Calculations on CrF5MgS (P-1, triclinic) with r2SCAN+U yield a C24 of 7.2 GPa, a C25 of -3.7 GPa, a C26 of -1.2 GPa, a C34 of 4.2 GPa, a C35 of -0.8 GPa and a C36 of 1.9 GPa. Calculations on a K3OI(100)/Sr4As2O(001) junction with r2SCAN+rVV10 with HSE06 band edges yield a valence-band edge of the film above that of the substrate of -1.68 eV and a conduction-band edge of the film above that of the substrate of -1.07 eV.